Computed values

- orthorhombic Al2VO5 (Cmcm): r2SCAN+U isochoric specific heat at 298 K 0.729 J/(g K)
- tetragonal La2SbTe (P4/mmm): r2SCAN+rVV10 states at the Fermi level 0.41 per eV per atom
- Ba2Mg2ScBi4 (C2/m): mBEEF (remark: doubtful: it includes the strain energy of another functional's geometry) energy of formation -0.75 eV/atom
- Y6Ge3S14 (P3), holes: r2SCAN with spin–orbit coupling (remark: The undoped crystal's own electrons and holes change the coefficient by 10 μV/K or more up to 10¹⁸ per cm³ at 900 K, and the second set's often at heavier doping and lower temperature too. Those values hang on the gap, and on giving electrons and holes the same relaxation time. r2SCAN usually makes a gap too narrow. HSE06 gives these bands a gap of 1.98 eV; The holes are so heavy that they may hop rather than move in bands, which the calculation assumes) Seebeck coefficient at 900 K (doping 1e+18 per cm³) 703 μV/K, Seebeck coefficient at 900 K (doping 1e+19 per cm³) 544 μV/K, Seebeck coefficient at 900 K (doping 1e+20 per cm³) 344 μV/K, Seebeck coefficient at 900 K (doping 1e+21 per cm³) 127 μV/K
- orthorhombic In2Ga2N3As (Pmm2), +3.6% biaxial strain parallel to (010): hybrid DFT (HSE06) calculated band gap 0.00 eV
- orthorhombic Ba3Ga5 (Cmcm): DFT (r2SCAN) volume 29.1 Å³/atom
- hexagonal Zr4AlC2Se (P-6m2): DFT (r2SCAN) (remark: metallic, and in good metals electrons carry most of the heat) bulk over shear modulus 1.34, longitudinal sound speed 6.85 km/s, transverse sound speed 4.19 km/s, mean sound speed 4.63 km/s, Debye temperature 536 K, minimum lattice thermal conductivity 1.3 W/(m K)
- orthorhombic Ca2CoIr2 (Immm): DFT (r2SCAN) sizes of spin moments (with spin-orbit coupling, Co) 1.91 μB
- monoclinic K3BAs2 (C2/c): r2SCAN+rVV10 highest phonon frequency 1029 cm-1, highest longitudinal phonon frequency at gamma 1029 cm-1, mean phonon frequency 183 cm-1, Debye temperature of the mean phonon frequency 351 K, widest phonon gap 628 cm-1, zero point energy 34.0 meV/atom
- tetragonal TbSF (P4/nmm), holes: hybrid DFT (HSE06) highest power factor over relaxation time (300 K) 17 ×10¹⁰ W/(m K² s), highest power factor over relaxation time (600 K) 33 ×10¹⁰ W/(m K² s), highest power factor over relaxation time (900 K) 52 ×10¹⁰ W/(m K² s)
- tetragonal DyIr2Si2 (I4/mmm): DFT (r2SCAN) electron phonon coupling lambda 0.35, three lowest branches share of lambda 30 %, superconducting temperature without 4f moments 0.11 K, superconducting temperature anisotropic without 4f moments 0.15 K, superconducting temperature by McMillan's formula without 4f moments 0.12 K, superconducting temperature by Allen and Dynes formula without 4f moments 0.13 K
- monoclinic PbGaO2Cl (P21/m): r2SCAN+rVV10 energy above hull 125 meV/atom, cohesive energy 4.30 eV/atom, density 6.22 g/cm³, formation energy with spin-orbit coupling -1.612 eV/atom
- hexagonal Mg2CoGe (P63/mmc): DFT (r2SCAN) permittivity at 633 nm (ε1) 3.2, permittivity at 633 nm (ε2) 14
- NbNi6Ga (P4/mmm): DFT (r2SCAN) electrons per atom (filled shells, Ga 4p) 2.6, band centre from the Fermi level (filled shells, Ga 4p) -4.42 eV
- orthorhombic SrGa (Cmcm): DFT (r2SCAN) width of hyperbolic range 0.00 eV, mean interband ε2 from 800 to 2500 nm 17
- monoclinic Cs2HgGeS4 (C2): hybrid DFT (HSE06) calculated band gap 3.12 eV
- monoclinic Ni2VSn (C2/m): DFT (r2SCAN) mean spins with what they induce (V) 1.77 μB
- trigonal CsSmMo2O8 (P-3m1): hybrid DFT (HSE06) (remark: 4f levels left out) calculated band gap 5.56 eV
- orthorhombic FeNiB (Ima2): DFT (r2SCAN) elastic constant (C44) 100 GPa, elastic constant (C55) 144 GPa, elastic constant (C66) 119 GPa
- Re2STe3 (P-3m1): rVV10 lowest optical phonon at the zone centre (negative if imaginary) 12.03 cm⁻¹
- Ti2Si3C5 (P3m1): DFT (PBEsol) (remark: doubtful) mean electron mass 0.89 m_e
- monoclinic Cu5Al (C2/m): DFT (r2SCAN) (remark: metallic, and in good metals electrons carry most of the heat) bulk over shear modulus 2.93, longitudinal sound speed 5.29 km/s, transverse sound speed 2.56 km/s, mean sound speed 2.88 km/s, Debye temperature 376 K, minimum lattice thermal conductivity 1.1 W/(m K)
- Sr2Au3Ga4Si2 (Cmmm): DFT (r2SCAN) calculated band gap with spin-orbit coupling 0.00 eV
- triclinic C18H28N2Si2 (P-1): r2SCAN+rVV10 electron mass (at 11° from the normal to the ac plane) 3.8 m_e, electron mass (at 4° from a) 7.1 m_e
- cubic Am2Ru2O7 (Fd-3m): DFT (r2SCAN) nearest neighbours (Ru–O) 2.02 Å, nearest neighbours (Am–O) 2.23 Å
- orthorhombic NiPtCuAl (Pmmm): SevenNet-l3i5 (machine-learned potential) lowest optical phonon at the zone centre (negative if imaginary) 115.5 cm⁻¹
- monoclinic Cu2MnO5 (C2/m): r2SCAN+U energy of formation -0.90 eV/atom
- orthorhombic Np2O2Cl4F (Cmmm): hybrid DFT (HSE06) calculated band gap 0.00 eV
- Sr2CdSnCl8 (P2/m): hybrid DFT (HSE06) calculated least direct gap 4.33 eV, calculated band gap with spin-orbit coupling 4.07 eV, calculated least direct gap with spin-orbit coupling 4.27 eV
- I-42d MgGeP2(001) on Fdd2 Sr3As4(110): r2SCAN+rVV10 shortest distance across 2.31 Å
- GaSbS3 (P21/c): r2SCAN+rVV10 shifted to the HSE06 gap calculated onset above band gap 0.20 eV, onset of direct absorption at 10 per μm 3.13 eV, direct absorption at 589 nm 0.00 per μm, efficiency of an ideal solar cell 0.5 μm thick by direct absorption 5.8 %
- Co2PdNb4Se12 (C2/m), electrons: r2SCAN with spin–orbit coupling (remark: The undoped crystal's own electrons and holes change the coefficient by 10 μV/K or more up to 10²⁰ per cm³ at 300 K, up to 10²⁰ at 600 K and up to 10²⁰ at 900 K, and the second set's often at heavier doping and lower temperature too. Those values hang on the overlap, and on giving electrons and holes the same relaxation time. r2SCAN can close a real gap) highest power factor over relaxation time (600 K) 4.4 ×10¹⁰ W/(m K² s), highest power factor over relaxation time (900 K) 5.9 ×10¹⁰ W/(m K² s)